First-principles data

| Compound | Space group | System | experimental value | Functional | Result |
|---|---|---|---|---|---|
| Al0.75Ga0.25As0.375Sb0.625–Al0.375Ga0.625As0.375Sb0.625 heterointerface, pseudomorphic on InP(001) | - | - | - | HSE06 with spin–orbit coupling | conduction band discontinuity ΔE_c (positive if higher in Al0.375Ga0.625As0.375Sb0.625) -0.079 eV; valence band discontinuity ΔE_v (positive if higher in Al0.75Ga0.25As0.375Sb0.625) -0.167 eV; calculated band gap of Al0.75Ga0.25As0.375Sb0.625 1.409 eV; calculated band gap of Al0.375Ga0.625As0.375Sb0.625 1.163 eV |
| cubic V2SiS4 | Fd-3m | - | - | HSE06 | calculated minimum direct band gap 1.72 eV |
| orthorhombic BaI2 | Pnma | - | formation enthalpy -602 kJ/mol (298 K) | r2SCAN+D4 | E_form -2.10 eV per atom |
| monoclinic LaOHS | P21/m | - | - | HSE06 | calculated E_gap 3.69 eV |
| monoclinic La12OCl34 | Pm | - | - | r2SCAN | Young's modulus E 42 GPa |
| hexagonal SnRhZr(11-21) slab | P-62m | terminated by half a plane of Rh over 2 Rh | - | r2SCAN | work function 3.98 eV |
| tetragonal SnBeAg2Se4(110) slab | I-4 | - | - | r2SCAN+rVV10 | surface energy per unit area 0.78 J/m² |
| RbPd2O3 | R-3m | - | - | r2SCAN | E above hull 0.0 meV per atom; cohesion energy 3.82 eV per atom; density ρ 5.46 g/cm³ |